Calculated properties

compound	symmetry	method	calculated band gap [eV]
Cu₂ZnSiSe₂S₂	C2	DFT-HSE06	2.1